DFT results

1. orthorhombic Ce2Ni3Si5 (Ibam, #72): DFT (r2SCAN) density ρ 6.34 g/cc, energy above the convex hull of competing phases -9 meV/atom, cohesive energy (E_coh) 5.31 eV atom⁻¹, total DOS at the Fermi energy 0.64 per eV per atom
2. triclinic H2I7Mn2 (P1, #1): r2SCAN+U+rVV10 μ_0M 0.30 T, degree of spin polarisation at the Fermi energy 100 %
3. orthorhombic CGeSi6 (Amm2, #38), neutral V_Si (next to 1 C), supercell size: 64 atoms: DFT (LDA) electronic DOS in a window of about ±0.4 eV centered on the Fermi energy 0.149 states/eV per atom
4. monoclinic MoO5P (Cc, #9): r2SCAN+U and HSE06 highest polar longitudinal optical phonon frequency 1185 cm^-1
5. θ-Al2O3, Ti_Al, 4i site at (0.34, 0, 0.18): r2SCAN with HSE06 band edges (+/0) donor level above the valence band 3.69 eV, (+/0) donor level below the conduction band 2.87 eV, (0/−) acceptor level above the valence band 5.93 eV, (0/−) acceptor level below the conduction band 0.64 eV
6. Ag2SiTe3 (Cmc21): PET-OMat-S (machine-learned potential) lowest zone-center optical phonon frequency (negative if imaginary) 20.35 cm^-1, lattice thermal conductivity (κ_xx + κ_yy + κ_zz)/3 at 300 K 0.498 W m⁻¹ K⁻¹, κ_l,avg (300 K, no isotope scattering) 0.500 W m⁻¹ K⁻¹
7. rhombohedral C4Mg3O12Sn (R32, #155): DFT (r2SCAN) (remark: has imaginary modes; without LO-TO splitting) ω_max(Γ) 1484 cm^-1
8. LaYAg3 (Cmcm): DFT (r2SCAN) absorption cross section per particle volume (C_abs/V) for a small sphere immersed in water, 400 to 700 nm 36 μm²/μm³, absorption cross section per particle volume (C_abs/V) for a small sphere immersed in water, 700 to 1350 nm 4.6 μm²/μm³
9. monoclinic Mg2Ni7 (C2/m, #12), (13-1) surface: DFT (r2SCAN) γ_surf 1.98 J m⁻²
10. rhombohedral ordered Mg0.5Cd0.5Se (R3m, #160), V_Cd: hybrid DFT (HSE06) (remark: further charges may be stable) (2+/0) transition level above the valence band 0.65 eV, (2+/0) transition level below the conduction band 1.66 eV, (0/−) acceptor level above the valence band 0.98 eV, (0/−) acceptor level below the conduction band 1.32 eV, (−/2−) double acceptor level above the valence band 1.01 eV, (−/2−) double acceptor level below the conduction band 1.30 eV
11. tetragonal OTeZr (P4/nmm, #129): hybrid DFT (HSE06) calculated direct gap E_g^dir 1.57 eV
12. a-Al38.8Sc4.3O41.6N15.4: r2SCAN with HSE06's shift (remark: a learned potential made the glass) calculated Tauc band gap 4.69 eV, n (λ = 633 nm) 1.845